monoclinic KTl2UCl6 (space group C2/m) by r2SCAN+U → volume per atom 34.2 Å³ per atom
monoclinic Ba2AuZnN (space group P21/m) by r2SCAN+rVV10 → small-sphere absorption in water over the 400–700 nm range 18 μm²/μm³, small-sphere absorption in water over the 700–1350 nm range 14 μm²/μm³
PbC12N4H10Br2 (space group P-1), Br vacancy, in equilibrium with the phases into which the crystal would decompose by r2SCAN+rVV10 with HSE06 band edges (remark: further charges may be stable) → formation energy E_f of the defect with charge +1 for a Fermi level at the top of the valence band -1.29 eV
Zn0.25Mg0.75GeAs2 (space group I-42d), random mixed crystal by DFT-HSE06 → computed band gap 1.34 eV
trigonal Sc4Hf3Zr2 (space group P3m1) by DFT-r2SCAN → shortest Sc–Zr distance 3.02 Å, shortest Hf–Zr distance 3.08 Å, shortest Sc–Hf distance 3.10 Å
tetragonal Li3InAl2S6 (space group I-4) by DFT-PBEsol → ΔHf -1.18 eV/atom
monoclinic RaUBr6 (space group Cc) by r2SCAN+rVV10 → U spin moment magnitude (with SOC) 1.82 Bohr magnetons, net spin magnetisation including spin-orbit coupling 1.90 μB per formula unit
tetragonal AgCuHgGeSe4 (space group I-4) by GW (G₀W₀@HSE06) → quasiparticle weight at the valence band maximum 0.71, quasiparticle renormalization factor Z at the CBM 0.74